Calculated properties

Task: estimate the at 0 K, r2SCAN result for MgSiAs2 [Pna21, #33].
Answer: maximum rij^S 2.00 pm/V, clamped n³r along the optimal direction 51.5 pm/V and maximum ratio of clamped n³r to the dielectric constant in the field direction 4.68 pm/V

Q: What does r2SCAN give for alpha-CaF2 ([111] axis strained by +1%, remaining dimensions unchanged)?
A: The electron effective mass m* is 0.56 m₀.

Task: estimate the r2SCAN0 result for Sn8Ge7IrF48 [Fmmm, #69] (remark: the magnetic order is undecided).
Answer: largest local moment 0.54 μB and net magnetization 0.01 T

Q: What does r2SCAN with HSE06 band edges give for the Mg_Y defect in YCuW2O8 [P-1, #2] (remark: further charges may be stable)?
A: The E(0/−1) - E_VBM is 0.45 eV and the E_CBM - E(0/−1) is 1.92 eV.